r2SCAN+U+rVV10 predicts that monoclinic Mo₂OF₈ in C2/m has an elastic bulk modulus of 15 GPa.